Simulation summary

r²SCAN gives cubic MoV4Ta [F-43m] a formation energy relative to the convex hull of 20 meV per atom, a cohesive energy per atom of 5.48 eV/atom, a density of states at the Fermi level of 0.26 per eV per atom, a band-structure Sommerfeld coefficient γ_band of 3.60 mJ/(mol K²), a density of 9.16 g cm⁻³ and a formation energy with SOC of -0.103 eV/atom.

r²SCAN predicts that LiGaGe [P63mc] has a formation energy relative to the convex hull of 9 meV per atom, a cohesive energy per atom of 3.08 eV/atom, a density of states at the Fermi level of 0.01 per eV per atom, a band-structure Sommerfeld coefficient γ_band of 0.06 mJ/(mol K²) and a density of 4.85 g cm⁻³. Experiment gives it a density of 4.84 g/cm³ (hexagonal, from lattice constants).

PBEsol+DMFT predicts that orthorhombic Ni3Cu3Ti4 [Cmmm] (1 + 1 superlattice) has a linear specific heat coefficient γ of 34.68 mJ/(mol K²).

r²SCAN gives rhombohedral Mn2K3O8 [R-3m] a formation energy relative to the convex hull of 0.0 meV per atom, a cohesive energy per atom of 4.17 eV/atom, a density of states at the Fermi level of 0.49 per eV per atom, a band-structure Sommerfeld coefficient γ_band of 15.1 mJ/(mol K²) and a density of 2.95 g cm⁻³.